EAM (force field) gives Mo6CoCu in Pm-3 a volume of 15.4 Å³/atom.
r2SCAN+U gives FeSi2O5(OH) in C2 a volume of 11.5 Å³/atom.